First-principles data

Task: estimate the PET-OMAD-S (machine-learned potential) result for hexagonal diamond Si.
Answer: lowest zone-center optical phonon frequency (negative if imaginary) 82.74 cm-1, mean linear expansion coefficient α at 300 K 3.375 ppm/K, linear thermal expansion coefficient perpendicular to the c axis at 300 K 7.579 ppm/K, c-axis coefficient of thermal expansion (CTE) at 300 K -5.034 ppm/K, thermodynamic Grüneisen parameter γ_th at 300 K 0.526 and C_p(300 K) 20.15 J/(mol K)
When Si (Fd-3m) is measured, the Grüneisen parameter is 0.44 (single crystal, 300 K). When Si (cubic, Fd-3m) is measured, the linear thermal expansion coefficient is 2.56 10⁻⁶/K (300 K). When Si (diamond cubic, Fd-3m) is measured, the heat capacity is 19 J/(mol K) (298 K). When Si (diamond structure, Fd-3m) is measured, the linear thermal expansion coefficient is 2.6 10⁻⁶/K (298 K). When Si (phase not stated) is measured, the linear thermal expansion coefficient is 2.6 10⁻⁶/K (substrate, simulation input).